Compound; Space group; Theory; K/G; Longitudinal acoustic velocity [km/s]; Speed of sound (transverse waves) [km/s]; Average acoustic velocity [km/s]; Debye temperature θD [K]; Minimum phonon thermal conductivity [W/(m K)]
CaMg2Ti2O7; Cmc21, no. 36; DFT-r2SCAN; 1.81; 8.75; 4.93; 5.49; 743; 2.1